Computed values

1. Pa2N3H (C2/m, #12): r²SCAN E_hull 0.0 meV per atom, cohesive energy 6.65 eV/atom, density 10.6 g/cc, DFT+SOC formation energy -1.767 eV/atom
2. Ag4Zn4Ga (I4/mmm, #139): r²SCAN σ_abs/V for a small spherical nanoparticle in water at λ = 400–700 nm 11 μm²/μm³, σ_abs/V for a small spherical nanoparticle in water at λ = 700–1350 nm 2.0 μm²/μm³
3. Cs3LaY2S6 (C2/m, #12): r2SCAN+rVV10 K/G 1.73, longitudinal sound velocity vL 4.36 km s⁻¹, transverse sound velocity 2.49 km s⁻¹, average acoustic velocity 2.77 km s⁻¹, Debye characteristic temperature 266 K, minimum lattice thermal conductivity 0.54 W m⁻¹ K⁻¹
4. BaMg3Rh (Pm-3m): r²SCAN EFG tensor eigenvalue Vzz for Ba 0.00 ×10²¹ V/m², EFG tensor eigenvalue Vzz for Mg -3.28 ×10²¹ V/m², magnesium electric field gradient (EFG) asymmetry parameter 0.00, Mg NQCC (absolute value) 15.8 MHz, highest nuclear quadrupole resonance frequency of magnesium 4.74 MHz, EFG tensor eigenvalue Vzz for Rh 0.00 ×10²¹ V/m²
5. SbAs3Te6 (P21/m, #11), (001) in-plane biaxial strain of +2.4%: HSE longest Te bond length in the first coordination shell 3.503 Å, perpendicular strain ε⊥ along the (001) normal -3.654 %
6. Zn2HfSiO6 (R3): SevenNet-0 (machine-learned potential) elastic constant C44 92.79 GPa, νH 0.316, longitudinal acoustic velocity (polycrystalline average) 7.053 km s⁻¹, transverse elastic wave velocity in the polycrystal 3.658 km s⁻¹, Debye temperature derived from elastic moduli 561.1 K
7. Mn2AlSi (P4/mmm, #123): r²SCAN unit-cell edge length a 2.919 Å, cell length c 5.467 Å
8. Ga(010) on Ta2O5(100) (B-type pentoxide structure): r2SCAN+rVV10 (remark: this method failed a lab check: a work of adhesion's change between two substrates) work of separation 0.69 J/m^2, Wad (capped at 2γ_metal) 0.69 J/m^2, angle of contact 119 degrees
9. DyScRu4Si2C2 (Amm2): r²SCAN density 8.10 g/cc, DOS at the Fermi level 0.348 per eV per atom
10. Al2Sn2Si2O11 (P-1, #2): rVV10 (remark: doubtful: the cell and its end members may not have kept one structure) mixing enthalpy with respect to P-1 Al2Si4O11 and P-1 Al2Sn4O11 124.3 meV per atom
11. La2MgZnSe5 (Cmc21, #36): r²SCAN C44 28.4 GPa, C55 39.9 GPa, C66 33.6 GPa
12. Zn4SeS3 (P-43m, #215): r²SCAN main Raman peak position 212 1/cm, integrated intensity of the strongest Raman line as a percentage of the total 44, Raman scattering efficiency of the most intense mode 25 ×10⁻⁹ per cm per sr, Raman scattering efficiency dS/dΩ summed over all modes 57 ×10⁻⁹ per cm per sr, average electronic contribution to the dielectric constant 5.66